DFT results

When ZrCo4Al8 (space group I4/mmm) is calculated with PBEsol, the unit cell volume (Z = 2) is 352.4 Å³.
When IrMn7 (space group Fm-3m, #225) is calculated with MACE-MPA-0 (machine-learned potential), the cell volume V is 377.5 Å³ and the number of atoms in the cell is 32.